DFT results

Crystal, Space group, Functional, Result
K2CeAcSe4, "P2/m, No. 10", r2SCAN+rVV10, m*_DOS (electrons) 15 m_e; effective density of states in the conduction band at 300 K 1.5e+21 cm⁻³; spacing of the two lowest conduction bands in the spin channel of the CBM 0.00 eV; density of states effective mass of holes 26 m_e; effective density of states in the valence band at 300 K 3.3e+21 cm⁻³; energy offset ΔE to the next same-spin valence band 1.49 eV
Pb3(AsO4)2 (lead orthoarsenate), "P2_1/c, No. 14", DFT (r2SCAN), m*_DOS (electrons) 7.0 m_e; effective density of states in the conduction band at 300 K 4.6e+20 cm⁻³; energy distance from the lowest conduction band to the next 0.00 eV; hole effective mass 2.5 m_e; density of states effective mass of holes 5.8 m_e; effective density of states in the valence band at 300 K 3.5e+20 cm⁻³
LiVO(PO4) (LVOP), "Pnma, No. 62", r2SCAN+U, m*_DOS (electrons) 3.4 m_e; effective density of states in the conduction band at 300 K 1.6e+20 cm⁻³; spacing of the two lowest conduction bands in the spin channel of the CBM 0.13 eV; hole effective mass 27 m_e; density of states effective mass of holes 23 m_e; effective density of states in the valence band at 300 K 2.9e+21 cm⁻³
CsCuThSe3, "Cmcm, No. 63", r2SCAN+rVV10, m*_DOS (electrons) 1.1 m_e; effective density of states in the conduction band at 300 K 2.8e+19 cm⁻³; energy distance from the lowest conduction band to the next 0.17 eV; hole effective mass 1.2 m_e; density of states effective mass of holes 2.1 m_e; effective density of states in the valence band at 300 K 7.4e+19 cm⁻³
KCuAsO4, "I-4, No. 82", DFT (r2SCAN), m*_DOS (electrons) 17 m_e; effective density of states in the conduction band at 300 K 1.8e+21 cm⁻³; spacing of the two lowest conduction bands in the spin channel of the CBM 2.82 eV; opposite-spin CB edge relative to the overall CB minimum 2.07 eV; hole effective mass 6.8 m_e; density of states effective mass of holes 10 m_e
CsBeVTe3, "P2_1/m, No. 11", r2SCAN+rVV10, m*_DOS (electrons) 2.4 m_e; effective density of states in the conduction band at 300 K 9.5e+19 cm⁻³; spacing of the two lowest conduction bands in the spin channel of the CBM 0.00 eV; opposite-spin CB edge relative to the overall CB minimum 0.98 eV; hole effective mass 0.44 m_e; density of states effective mass of holes 0.58 m_e
C13H11NOS, "P2_1, No. 4", r2SCAN+rVV10, m*_DOS (electrons) 4.5 m_e; effective density of states in the conduction band at 300 K 2.4e+20 cm⁻³; energy distance from the lowest conduction band to the next 0.14 eV; hole effective mass 9.9 m_e; density of states effective mass of holes 11 m_e; effective density of states in the valence band at 300 K 9.1e+20 cm⁻³
TlCdBr3, "Pnma, No. 62", r2SCAN+rVV10, m*_DOS (electrons) 1.7 m_e; effective density of states in the conduction band at 300 K 5.8e+19 cm⁻³; energy distance from the lowest conduction band to the next 0.00 eV; hole effective mass 1.2 m_e; density of states effective mass of holes 1.7 m_e; effective density of states in the valence band at 300 K 5.6e+19 cm⁻³
Li2La3AmSb2O12, "P1, No. 1", DFT (r2SCAN), m*_DOS (electrons) 7.6 m_e; effective density of states in the conduction band at 300 K 5.3e+20 cm⁻³; spacing of the two lowest conduction bands in the spin channel of the CBM 2.60 eV; opposite-spin CB edge relative to the overall CB minimum 2.41 eV; density of states effective mass of holes 16 m_e; effective density of states in the valence band at 300 K 1.7e+21 cm⁻³
RbSrRhF6, "Imma, No. 74", DFT (r2SCAN), m*_DOS (electrons) 3.0 m_e; effective density of states in the conduction band at 300 K 1.3e+20 cm⁻³; energy distance from the lowest conduction band to the next 1.21 eV; density of states effective mass of holes 38 m_e; effective density of states in the valence band at 300 K 5.9e+21 cm⁻³; energy spacing of the two uppermost valence bands 0.00 eV
KBaEuWO6, F-43m, DFT (r2SCAN), m*_DOS (electrons) 3.1 m_e; effective density of states in the conduction band at 300 K 1.4e+20 cm⁻³; spacing of the two lowest conduction bands in the spin channel of the CBM 2.41 eV; opposite-spin CB edge relative to the overall CB minimum 2.17 eV; hole effective mass 2.5 m_e; density of states effective mass of holes 3.1 m_e
Mn2Ge2O7, "C2/m, No. 12", r2SCAN+U, m*_DOS (electrons) 5.5 m_e; effective density of states in the conduction band at 300 K 3.2e+20 cm⁻³; spacing of the two lowest conduction bands in the spin channel of the CBM 0.92 eV; hole effective mass 1.1 m_e; density of states effective mass of holes 1.9 m_e; effective density of states in the valence band at 300 K 6.7e+19 cm⁻³
FrAuBr3, "I4/mmm, No. 139", r2SCAN+rVV10, m*_DOS (electrons) 1.5 m_e; effective density of states in the conduction band at 300 K 4.8e+19 cm⁻³; energy distance from the lowest conduction band to the next 2.50 eV; hole effective mass 0.20 m_e; density of states effective mass of holes 0.80 m_e; effective density of states in the valence band at 300 K 1.8e+19 cm⁻³
C8H20Br2CoN4O4, "P2_1/c, No. 14", r2SCAN+rVV10, m*_DOS (electrons) 16 m_e; effective density of states in the conduction band at 300 K 1.6e+21 cm⁻³; spacing of the two lowest conduction bands in the spin channel of the CBM 1.32 eV; density of states effective mass of holes 20 m_e; effective density of states in the valence band at 300 K 2.2e+21 cm⁻³; energy offset ΔE to the next same-spin valence band 0.00 eV
CaYAuSe3, "Cmcm, No. 63", DFT (r2SCAN), m*_DOS (electrons) 0.49 m_e; effective density of states in the conduction band at 300 K 8.5e+18 cm⁻³; energy distance from the lowest conduction band to the next 0.13 eV; hole effective mass 0.80 m_e; density of states effective mass of holes 1.1 m_e; effective density of states in the valence band at 300 K 2.9e+19 cm⁻³
LiReO4, P-1, DFT (r2SCAN), m*_DOS (electrons) 13 m_e; effective density of states in the conduction band at 300 K 1.2e+21 cm⁻³; energy distance from the lowest conduction band to the next 0.00 eV; hole effective mass 21 m_e; density of states effective mass of holes 20 m_e; effective density of states in the valence band at 300 K 2.2e+21 cm⁻³